Compound  Space group  Case  Functional  Electron effective mass [m_e]
Bi2NiTcO6  P2_1/c  -  r2SCAN+U  0.78
TaTeBr9  P2_1/m  -  r2SCAN+rVV10  2.00
C14H14N4O6  P-1  +1.2% uniaxial strain along [010]  rVV10  4.34
Pb2CaMoO6  C2/m  -  revTPSS  0.77
LiInNpCl6  P-31c  -  r2SCAN+rVV10  24.00
1T-platinum disulfide  P-3m1  +6.75% shear strain between [11-20] and [0001]  TASK  0.34
TlHgNO3Cl2  P6_3/mmc  -  optB88-vdW  1.16
Ba8Sb5I  I-4  -  r2SCAN+rVV10  0.63
C7H4Br2O  P2_1/m  -  LDA  5.82
Mn6O11F  P1  -  r2SCAN+U  1.90
Na2USnSe4  P2/m  -  r2SCAN+rVV10  10.00
Hg3Te2I2  C2/c  -  r2SCAN+rVV10  0.29
HfZrPtS3Se3  Cm  -  r2SCAN  0.86
KLuPo2  P6_3/mmc  -  SG4  0.42
Tl2PbSiO4  Pmn2_1  -  r2SCAN+rVV10  0.77
tetragonal antiperovskite Li2HOCl  -  -  rVV10  0.50
In2NpCl8  C2/m  -  r2SCAN+rVV10  34.00
double perovskite Cs2AgAsCl6  -  -  r2SCAN+rVV10  0.36
FrKI2  R-3m  -  r2SCAN+rVV10  0.34
MnGa2MoO8  Cmmm  -  r2SCAN+U  0.81
CsLiZnS2  I-4m2  -  r2SCAN  0.30
Zn3ScInSe6  R3  -  HSE06  0.21
TlCuScF6  C2  -  r2SCAN  35.00
CdZn5STe4Se  Cm  -  PBEsol  0.10